formula  symmetry  method  d ln M/d ln V  bulk modulus B [GPa]
Co1 Ni1 Zr2  Amm2, #38  r2SCAN meta-GGA  3.95  137